orthorhombic WCrRuPt (space group Pmmm) was studied in r2SCAN + SOC, where its magnetic anisotropy constant equals 0.22 MJ/m³ and its magnetic anisotropy energy equals 0.076 meV per magnetic atom.

tetragonal Cr$_{2}$Pt$_{9}$Sb (space group P4/mmm) was studied in r2SCAN + SOC, where its magnetic anisotropy constant equals 3.29 MJ/m³, its magnetic anisotropy energy equals 1.9 meV per magnetic atom, its magnetic anisotropy field equals 20 T, its magnetic hardness parameter equals 4.89, its bound on the energy product equals 34 kJ/m³ and its spin magnetisation equals 0.42 T.

Within r2SCAN + SOC, cubic MnTa$_{4}$Se$_{8}$ (space group F-43m) is found to have a magnetic anisotropy constant of -0.052 MJ/m³ and a magnetic anisotropy energy of -0.094 meV per magnetic atom.

Within r2SCAN + SOC, Ti2VRh (space group P4/mmm) is found to have a magnetic anisotropy constant of -0.11 MJ/m³ and a magnetic anisotropy energy of -0.040 meV per magnetic atom.

monoclinic K$_{2}$BrF$_{8}$ (space group C2/m) was studied in r2SCAN + SOC, where its magnetic anisotropy constant equals 0.015 MJ/m³, its magnetic anisotropy energy equals 0.0094 meV per magnetic atom and its spin magnetisation equals 0.06 T.

Within r2SCAN + SOC, tetragonal Ti$_{5}$Co$_{4}$In (space group P4/mmm) is found to have a magnetic anisotropy constant of -0.24 MJ/m³, a magnetic anisotropy energy of -0.054 meV per magnetic atom and a spin magnetisation of 0.32 T.

Within r2SCAN + SOC, rhombohedral Co$_{2}$FePdSe$_{6}$ (space group R3) is found to have a magnetic anisotropy constant of 0.53 MJ/m³, a magnetic anisotropy energy of 0.20 meV per magnetic atom, a magnetic anisotropy field of 6.4 T, a magnetic hardness parameter of 3.89, a bound on the energy product of 9 kJ/m³ and a spin magnetisation of 0.21 T.

Within r2SCAN + SOC, tetragonal LaMnNiGe$_{2}$ (space group I-4m2) is found to have a magnetic anisotropy constant of -0.36 MJ/m³ and a spin magnetisation of 0.52 T.

Ni6RhPt (space group P4/mmm) was studied in r2SCAN + SOC, where its magnetic anisotropy constant equals 2.04 MJ/m³, its magnetic anisotropy energy equals 0.17 meV per magnetic atom, its magnetic anisotropy field equals 6.4 T, its magnetic hardness parameter equals 2.01, its bound on the energy product equals 127 kJ/m³ and its spin magnetisation equals 0.80 T.

Within r2SCAN + SOC, rhombohedral Mn$_{2}$HfTiO$_{6}$ (space group R3) is found to have a magnetic anisotropy constant of -0.18 MJ/m³ and a magnetic anisotropy energy of -0.065 meV per magnetic atom.